ulexite (NaCaB₅O₆(OH)₆·5H₂O); r2SCAN+rVV10 shifted to the HSE06 gap; onset of direct absorption at 1 per μm 7.79 eV; computed onset above band gap 0.61 eV; onset of direct absorption at 10 per μm 9.01 eV; direct absorption at 589 nm 0.00 per μm; efficiency of an ideal solar cell 0.5 μm thick by direct absorption 0.0 %
BaCl2·2H2O (P21/c); r2SCAN shifted to the HSE06 gap; onset of direct absorption at 1 per μm 6.90 eV; computed onset above band gap 0.06 eV; onset of direct absorption at 10 per μm 7.66 eV; direct absorption at 589 nm 0.00 per μm; efficiency of an ideal solar cell 0.5 μm thick by direct absorption 0.0 %
Zr₃Ba₄O₁₀ (I4/mmm, tetragonal); r2SCAN shifted to the HSE06 gap; onset of direct absorption at 1 per μm 5.16 eV; computed onset above band gap 0.47 eV; onset of direct absorption at 10 per μm 5.62 eV; direct absorption at 589 nm 0.00 per μm; efficiency of an ideal solar cell 0.5 μm thick by direct absorption 0.0 %
SnMgBi₂O₆ (R3, rhombohedral); r2SCAN shifted to the HSE06 gap+SOC; onset of direct absorption at 1 per μm 4.00 eV; computed onset above band gap 0.20 eV; onset of direct absorption at 10 per μm 4.05 eV; direct absorption at 589 nm 0.00 per μm; efficiency of an ideal solar cell 0.5 μm thick by direct absorption 0.0 %
CdPbCl₄ (C2/m, monoclinic); r2SCAN shifted to the HSE06 gap+SOC; onset of direct absorption at 1 per μm 4.36 eV; computed onset above band gap 0.33 eV; onset of direct absorption at 10 per μm 4.40 eV; direct absorption at 589 nm 0.00 per μm; efficiency of an ideal solar cell 0.5 μm thick by direct absorption 0.0 %
Rb3H3As2O8 (P1); r2SCAN shifted to the HSE06 gap; onset of direct absorption at 1 per μm 6.42 eV; computed onset above band gap 0.63 eV; onset of direct absorption at 10 per μm 7.01 eV; direct absorption at 589 nm 0.00 per μm; efficiency of an ideal solar cell 0.5 μm thick by direct absorption 0.0 %
HfTeO₅ (C2/c, monoclinic); r2SCAN shifted to the HSE06 gap; onset of direct absorption at 1 per μm 4.93 eV; computed onset above band gap 1.03 eV; onset of direct absorption at 10 per μm 5.79 eV; direct absorption at 589 nm 0.00 per μm; efficiency of an ideal solar cell 0.5 μm thick by direct absorption 0.0 %
C₁₁H₁₄O₅ (P2₁, monoclinic); r2SCAN+rVV10 shifted to the HSE06 gap; onset of direct absorption at 1 per μm 4.67 eV; computed onset above band gap 0.00 eV; onset of direct absorption at 10 per μm 4.98 eV; direct absorption at 589 nm 0.00 per μm; efficiency of an ideal solar cell 0.5 μm thick by direct absorption 0.0 %
CoAgCl₃ (C2/c, monoclinic); r2SCAN+U+rVV10 shifted to the HSE06 gap; onset of direct absorption at 1 per μm 3.72 eV; computed onset above band gap 0.14 eV; onset of direct absorption at 10 per μm 3.91 eV; direct absorption at 589 nm 0.00 per μm; efficiency of an ideal solar cell 0.5 μm thick by direct absorption 0.5 %
PbK₂P₄O₁₂ (I4̄, tetragonal); r2SCAN shifted to the HSE06 gap; onset of direct absorption at 1 per μm 6.82 eV; computed onset above band gap 0.17 eV; onset of direct absorption at 10 per μm 6.83 eV; direct absorption at 589 nm 0.00 per μm; efficiency of an ideal solar cell 0.5 μm thick by direct absorption 0.0 %
Tc₂O₇ (technetium heptoxide) (Pbca, orthorhombic); r2SCAN+rVV10 shifted to the HSE06 gap; onset of direct absorption at 1 per μm 4.00 eV; computed onset above band gap 0.01 eV; onset of direct absorption at 10 per μm 4.25 eV; direct absorption at 589 nm 0.00 per μm; efficiency of an ideal solar cell 0.5 μm thick by direct absorption 0.0 %
TcTl₂Cl₄F₂ (C2/m, monoclinic); r2SCAN+rVV10 shifted to the HSE06 gap; onset of direct absorption at 1 per μm 2.98 eV; computed onset above band gap 0.22 eV; onset of direct absorption at 10 per μm 3.20 eV; direct absorption at 589 nm 0.00 per μm; efficiency of an ideal solar cell 0.5 μm thick by direct absorption 4.0 %
C₇H₆ClN₅ (P2₁/c, monoclinic); r2SCAN+rVV10 shifted to the HSE06 gap; onset of direct absorption at 1 per μm 4.73 eV; computed onset above band gap 0.04 eV; onset of direct absorption at 10 per μm 4.80 eV; direct absorption at 589 nm 0.00 per μm; efficiency of an ideal solar cell 0.5 μm thick by direct absorption 0.0 %
NaPbNpBr6 (P-31c); r2SCAN+rVV10 shifted to the HSE06 gap; onset of direct absorption at 1 per μm 4.66 eV; computed onset above band gap 1.06 eV; onset of direct absorption at 10 per μm 4.92 eV; direct absorption at 589 nm 0.00 per μm; efficiency of an ideal solar cell 0.5 μm thick by direct absorption 0.1 %
CsI₂Br (cesium bromodiiodide) (Pnma, orthorhombic); r2SCAN+rVV10 shifted to the HSE06 gap; onset of direct absorption at 1 per μm 2.87 eV; computed onset above band gap 0.05 eV; onset of direct absorption at 10 per μm 2.92 eV; direct absorption at 589 nm 0.00 per μm; efficiency of an ideal solar cell 0.5 μm thick by direct absorption 6.0 %
Na4CaP6O18 (C2/c); r2SCAN shifted to the HSE06 gap; onset of direct absorption at 1 per μm 8.10 eV; computed onset above band gap 0.74 eV; onset of direct absorption at 10 per μm 9.15 eV; direct absorption at 589 nm 0.00 per μm; efficiency of an ideal solar cell 0.5 μm thick by direct absorption 0.0 %